DFT results

BaSrZr2O6 (space group Cmcm) by rigid-ion Morse (force field) → unit cell volume (40 atoms) 580.5 Å³
Ag2ZnBr4 (space group I-4) by DFT-LDA → unit cell volume (14 atoms) 371.2 Å³, volume per atom 26.52 Å³
Ca3AsBr3 (space group Pm-3m) by DFT (r2SCAN) → unit cell volume 207.8 Å³, number of formula units Z 1, volume per atom 29.69 Å³
Al5PAs2Sb2 (space group I-4m2) by DFT (PBEsol) → unit cell volume 495.9 Å³, number of formula units Z 2, volume per atom 24.79 Å³
Cs3PaU2O9 (space group P-3m1) by DFT (r2SCAN) → unit cell volume 255.6 Å³, number of formula units Z 1, volume per atom 17.04 Å³
In3GaS4 (space group I-42m) by PET-MAD-S 1.6 (machine-learned potential) → unit cell volume (16 atoms) 393.9 Å³
PbHgTe2 (space group R-3m) by PET-OMat-S (machine-learned potential) → unit cell volume (hexagonal axes, Z = 3) 386.2 Å³
AlNbC2 (space group P-6m2) by PET-OMAD-S (machine-learned potential) → unit cell volume 42.79 Å³, number of atoms in the cell 4
KNp2Se6 (space group Immm) by DFT (r2SCAN) → unit cell volume 516.4 Å³, number of formula units Z 2, volume per atom 28.69 Å³
SrMnSi2 (space group I4/mmm) by MACE-MPA-0 (machine-learned potential) → unit cell volume 332.1 Å³, number of formula units Z 4
Mo2AlN (space group P6_3/mmc) by DFT (PBEsol) → unit cell volume (8 atoms) 100.3 Å³
CaCu2Si (space group P6_3/mmc) by DFT (r2SCAN) → unit cell volume 141.5 Å³, number of atoms in the cell 8
Cs2KOsO6 (space group P-42_1m) by DFT (r2SCAN) → unit cell volume (Z = 2) 373.8 Å³
BiTa7O19 (space group P-6c2) by DFT (r2SCAN) → unit cell volume (54 atoms) 673.4 Å³
orthorhombic CsPbBr3 by PET-MAD-S 1.6 (machine-learned potential) → unit cell volume (20 atoms) 769.4 Å³, volume per atom 38.47 Å³
TlGaPAs (space group Pmm2) by PET-OMat-S (machine-learned potential) → unit cell volume (Z = 1) 104.2 Å³
Cu3In2AlO6 (space group C2/m) by DFT (PBE) → unit cell volume 308.0 Å³, number of atoms in the cell 24
Ta7W (space group Cmmm) by DFT (PBEsol) → unit cell volume (Z = 2) 279.0 Å³
LiNbTcBi (space group F-43m) by r2SCANh → unit cell volume (Z = 4) 265.4 Å³, volume per atom 16.59 Å³
MgS (space group P6_3/mmc) by DFT (r2SCAN) → unit cell volume 141.2 Å³, number of formula units Z 4
Pt6SiGe3 (space group C2/m) by PET-OMat-S (machine-learned potential) → unit cell volume 324.1 Å³, number of atoms in the cell 20
K2CdSiTe4 (space group Fmm2) by DFT (PBEsol) → unit cell volume 3032 Å³, number of atoms in the cell 96
Zn2GeSiN4 (space group P2_1) by DFT (PBE) → unit cell volume 179.5 Å³, number of formula units Z 2, volume per atom 11.22 Å³
CoPt (space group P63/mmc) by DFT (r2SCAN) → unit cell volume (Z = 12) 321.8 Å³